Crystal  Space group  Method  Remark  Onset of direct absorption at 1 per μm [eV]  Calculated onset above band gap [eV]  Onset of direct absorption at 10 per μm [eV]  Direct absorption at 589 nm [per μm]  Efficiency of an ideal solar cell 0.5 μm thick by direct absorption [%]
scheelite scandium vanadate  -  r2SCAN shifted to the HSE06 gap  -  4.02  0.04  4.43  0.00  0.0
Sr4Nb2O9  P63/m, No. 176  r2SCAN shifted to the HSE06 gap  -  5.55  0.14  6.06  0.00  0.0
Sr5Br8Cl2  P4/n  r2SCAN+rVV10 shifted to the HSE06 gap  -  5.96  0.16  6.47  0.00  0.0
gallium tribromide (GaBr3)  P21/c, No. 14  r2SCAN+rVV10 shifted to the HSE06 gap  -  4.51  0.06  4.75  0.00  0.0
zirconium titanate (ZrTiO4)  P21212, No. 18  r2SCAN shifted to the HSE06 gap  -  4.36  0.01  4.65  0.00  0.0
KLi3Cu4F12  C2/m, No. 12  r2SCAN shifted to the HSE06 gap  -  4.55  0.08  4.70  0.00  0.0
RbSCN  Pnma  r2SCAN+rVV10 shifted to the HSE06 gap  -  5.70  0.51  6.03  0.00  0.0
C21H18Si  P-1, No. 2  r2SCAN+rVV10 shifted to the HSE06 gap  -  4.99  0.01  5.19  0.00  0.0
RbNiPdF6  C2, No. 5  r2SCAN+U shifted to the HSE06 gap  -  2.85  0.03  4.50  0.00  2.5
PaO(AsO4)  C2/c, No. 15  r2SCAN shifted to the HSE06 gap  -  5.45  0.38  5.87  0.00  0.0
LiBS2O8  Pc, No. 7  r2SCAN shifted to the HSE06 gap  -  9.27  0.75  10.11  0.00  0.0
Zr2Te4O11Br2  P-1  r2SCAN+rVV10 shifted to the HSE06 gap  -  4.00  0.35  4.16  0.00  0.1
C14H12O3  P-1, No. 2  r2SCAN+rVV10 shifted to the HSE06 gap  -  3.93  0.04  4.22  0.00  0.1
RbMnHfF7  Cmcm, No. 63  r2SCAN+U shifted to the HSE06 gap  -  6.88  0.52  7.93  0.00  0.0
SmPS4  I41/acd, No. 142  r2SCAN shifted to the HSE06 gap  4f levels left out  3.30  0.04  4.06  0.00  2.1
Rb2KPaS4  P2/m, No. 10  r2SCAN+rVV10 shifted to the HSE06 gap  -  3.11  0.36  3.47  0.00  3.0
C15H13Cl4N3Zn  Imm2  r2SCAN+rVV10 shifted to the HSE06 gap  -  3.68  0.38  4.02  0.00  0.8
BaSrSiSe4  P21/m, No. 11  r2SCAN+rVV10 shifted to the HSE06 gap  -  3.43  0.26  4.08  0.00  1.3
C14H16CuN6S2  Cmc21, No. 36  r2SCAN+rVV10 shifted to the HSE06 gap  -  3.27  0.11  3.50  0.00  2.3
strontium titanate (SrTiO3)  Imma, No. 74  r2SCAN shifted to the HSE06 gap  -  3.72  0.34  4.04  0.00  0.5
Mg2Pt3O8  R-3m  r2SCAN shifted to the HSE06 gap  -  3.57  0.06  3.86  0.00  1.0
BiCdS2Cl  Pnma, No. 62  r2SCAN shifted to the HSE06 gap  -  3.03  0.24  3.35  0.00  4.2
K3CeY2S6  C2/m, No. 12  r2SCAN+rVV10 shifted to the HSE06 gap  -  3.13  0.19  5.51  0.00  2.7
NaYCr2O8  I-4m2, No. 119  r2SCAN shifted to the HSE06 gap  -  3.67  0.16  4.11  0.00  0.6